{"compound": "Pb2Fe2OS2F2", "space_group": "I4/mmm", "system": "external pressure of 2 GPa", "method": "r²SCAN", "remark": "doubtful: the run may have ended in a false, metastable or unconverged electronic or spin state", "lowest q = 0 optical phonon frequency ν_opt (minus sign if imaginary) [cm-1]": 46.93}
{"compound": "Zr5Zn", "space_group": "Cmmm", "method": "r²SCAN", "avg. Bader charge (Zr) [e]": 0.26, "avg. Bader charge (Zn) [e]": -1.32}
{"compound": "Sc5Ir4Cu", "space_group": "P4/mmm", "method": "r²SCAN", "N(E_F) with SOC [per eV per atom]": 0.30, "cohesive energy per atom with spin-orbit coupling (SOC) [eV/atom]": 5.90}
{"compound": "K2Mg3SiP4", "space_group": "C222", "method": "r²SCAN", "electron effective mass m_n* (density of states) [m₀]": 1.2, "effective density of states for electrons at T = 300 K [cm⁻³]": 3.2e+19, "energy separation to the next conduction band [eV]": 1.07, "m_h [m₀]": 0.88, "m_h* (DOS) [m₀]": 1.0, "N_v at 300 K [cm⁻³]": 2.5e+19}
{"compound": "scheelite-type SrMoO4", "space_group": "I41/a", "method": "PBE0", "ΔH_f [eV/atom]": -2.59, "measured": "formation enthalpy -370.3 kcal/mol, or -2.676 eV/atom (298 K)"}
{"compound": "B2 scandium antimonide", "method": "HSE06", "remark": "doubtful", "Fermi-surface average of v_F [10⁵ m/s]": 3.109}
{"compound": "Nb2Ni2Rh", "space_group": "P4/mbm", "method": "r²SCAN", "N_4d(E_F) of Nb in states/(eV·Nb atom)": 0.51, "N_3d(E_F) of Ni in states/(eV·Ni atom)": 0.23, "N_4d(E_F) of Rh in states/(eV·Rh atom)": 0.24}
{"compound": "CoOCl2", "space_group": "Immm", "method": "r²SCAN+U+rVV10", "saturation magnetic polarisation J_s [T]": 0.61, "spin polarization at E_F [%]": -30}
{"compound": "film of Sn(100) [I4_1/amd] on Zr3N4(100) [Pnma]", "method": "r²SCAN+rVV10 with HSE06 band edges", "remark": "this method failed a lab check: a barrier's change between two metals on one substrate", "Schottky barrier Φ_n [eV]": 0.241, "Schottky barrier Φ_p [eV]": 1.71}
{"compound": "Fe2AlO4", "space_group": "I-4m2", "method": "r²SCAN+U", "mean atomic volume [Å³/atom]": 10.2}
{"compound": "Mn3Ni4Ga", "space_group": "I4/mmm", "method": "r²SCAN", "gallium 4p occupation number per atom": 2.9, "centre of gravity of the occupied Ga 4p states with respect to the Fermi energy [eV]": -4.15}
{"compound": "Sc2NiPd5", "space_group": "Pbam", "method": "r²SCAN", "plasma energy [eV]": 4.05, "root-mean-square Fermi velocity [×10⁵ m/s]": 4.28, "interconnect figure of merit ρλ [×10⁻¹⁶ Ω m²]": 15.3, "minimum plasma frequency [eV]": 3.57, "ω_p,max [eV]": 4.39, "best-axis ρλ [×10⁻¹⁶ Ω m²]": 12.8}